DFT results

hexagonal Y3Ge5 (space group P-62c); r²SCAN; Y 4d contribution to N(EF) in states per eV per Y atom: 0.32; Ge 4s contribution to N(EF) in states per eV per Ge atom: 0.020; Ge 4p contribution to N(EF) in states per eV per Ge atom: 0.13
Ba2 Se1 Te1 (space group P4/mmm); r²SCAN+rVV10; computed bandgap: 2.0 eV
cubic TiN(100) on a rock-salt MgO(100) substrate; r²SCAN+rVV10 with HSE06 band edges (remark: this method failed a lab check: a barrier's change between two metals on one substrate); electron Schottky barrier: 1.95 eV; hole Schottky barrier: 4.74 eV
C1 N4 Ta5 (space group P-6m2), W atom occupying a Ta lattice site (site 3 of 3), 5% W; N12; DOS within ~0.4 eV of EF: 0.229 states/eV per atom
C2 K2 Pt1 (space group P-3m1), at 300 K; r²SCAN; Λ_median of heat-carrying phonons: 28 nm; median speed of heat-carrying phonons: 5.7 km/s; median relaxation time of heat-carrying phonons: 9.3 ps
MoMn2O6 (space group P-31m); SevenNet-0 (machine-learned potential); lowest q = 0 optical phonon frequency ν_opt (minus sign if imaginary): -317.6 1/cm
Y6O (space group P-31m); r²SCAN; phonon-limited basal-plane resistivity at room temperature: 145.0 uOhm cm; phonon-limited resistivity along the c axis at room temperature: 46.69 uOhm cm; electron-phonon mass enhancement parameter λ: 0.646; electron mean free path at room temperature: 1.885 nm
In2 Ir1 O6 (space group P42/mnm); r²SCAN; average phonon frequency ⟨ω⟩: 357 1/cm; Debye temperature from the mean phonon frequency: 685 K; vibrational energy at 0 K: 66.4 meV/atom; heat capacity per unit mass at constant volume and 298 K: 0.330 kJ/(kg K)
Co1 Ni1 O4 Rh1 (space group P4122); r²SCAN+U; per-axis rms displacement of Ni atoms from equilibrium at 0 K: 0.038 Å; per-axis rms displacement of Co atoms from equilibrium at 0 K: 0.040 Å; per-axis rms displacement of Rh atoms from equilibrium at 0 K: 0.030 Å; per-axis rms displacement of O atoms from equilibrium at 0 K: 0.053 Å
c-Zr3N4, -1% biaxial strain in the (001) plane; PET-OMat-S (machine-learned potential); lowest q = 0 optical phonon frequency ν_opt (minus sign if imaginary): 123.3 1/cm
Ba1 O4 Sb2 (space group C2/m); r²SCAN+rVV10; cell volume per atom: 21 Å3/atom
gamma-LiIO3; r²SCAN (remark: signs depend on the cell's orientation); d31 (SHG): -5.46 pm/V; d32 (SHG): -4.50 pm/V; d33 (SHG): -4.00 pm/V
H1 Na1 P1 (space group P1); r²SCAN; cell volume per atom: 19 Å3/atom
Cu2 Na1 O4 V1 (space group I-42m); r²SCAN+U; bulk modulus K: 91 GPa
La3Ir2In4 (space group P-6); r²SCAN (remark: metallic, and in good metals electrons carry most of the heat); bulk modulus divided by modulus of rigidity: 2.63; longitudinal sound velocity: 3.63 km/s; speed of sound (transverse waves): 1.82 km/s; average sound velocity: 2.05 km/s; Debye temperature TD: 208 K; minimal lattice thermal conductivity (k_min): 0.47 W m-1 K-1
Co1 Ga1 Sr1 Zn2 (space group P4/mmm); r²SCAN; Ga 4p orbital occupancy per atom: 2.9; centre of gravity of the occupied Ga 4p states with respect to the Fermi energy: -2.65 eV